Simulation summary

Within DFT-r2SCAN, Mn₂Co₂NiRhAl₂ in P4̄m2, #115 is found to have a magnetization of 1.09 T and a spin polarisation at the Fermi level of 56 %.
Within DFT-r2SCAN, ScAuZnGa in F-43m is found to have a real part of the dielectric function at 633 nm of -9.9 and an Im(ε) at 633 nm of 20.